First-principles data

BaSrZr₂O₆ [Imm2] / HSE / calculated Eg: 5.04 eV
Sr₂AlSi [Amm2] / r²SCAN / electron occupation of the 3p subshell per aluminum atom: 2.8 / Al 3p-band center vs. EF (occupied states): -1.67 eV / electron occupation of the 3p subshell per silicon atom: 3.7 / Si 3p-band center vs. EF (occupied states): -1.81 eV
Hf₆Zn₆O [Fd3̄m] / r²SCAN / unscreened free-carrier plasma energy ħω_p: 2.08 eV / lowest-energy plasmon: 15.44 eV / percentage of solar radiation absorbed by an opaque slab: 44 % / luminous transmittance of a 10 nm thick film: 23 % / average interband ε₂ between 800 and 2500 nm: 37
GeNb₂O₆ [C2/c], substitutional Cu on the Ge site (Cu(Ge)) / r2SCAN, against HSE06's band edges / donor depth below Ec: 1.87 eV / acceptor energy level EA measured from the top of the valence band: 1.32 eV / depth ΔE of the deepest defect level from the closer of Ec and Ev: 1.32 eV / defect emission peak energy: 0.73 eV / defect capture barrier Eb (classical): 0.20 eV